Computed values

In0.875Al0.125As0.5625P0.4375/InP on InP(001) by HSE06+SOC → electron barrier from the first layer into the second 0.088 eV, hole barrier from the first layer into the second 0.260 eV, computed first layer's gap 1.036 eV, computed second layer's gap 1.384 eV
VIr4Ga3 in I4/mmm by r²SCAN → mean Bader charge (V) 1.37 e, mean Bader charge (Ir) -0.93 e, mean Bader charge (Ga) 0.78 e
Tl₂MoF₅ in #15 by r²SCAN+U → magnetic moment 0.0 μB/atom
MoIr in #123 by r²SCAN → interband ε2 (3 eV) 30, interband ε2 (5 eV) 14